Compound, System, Functional, "Seebeck coefficient (1e+18 cm⁻³ doping, 900 K) [μV K⁻¹]", "Seebeck coefficient (1e+19 cm⁻³ doping, 900 K) [μV K⁻¹]", "Seebeck coefficient (1e+20 cm⁻³ doping, 900 K) [μV K⁻¹]"
alpha-zinc metaphosphate, conduction electrons, r²SCAN + spin-orbit coupling, -541, -344, -161